Computed values

Q: What does r2SCAN+rVV10 give for InSmBa₃S₆ (R3̄c, no. 167)?
A: The unit cell volume (hexagonal axes, Z = 6) is 1769 Å³.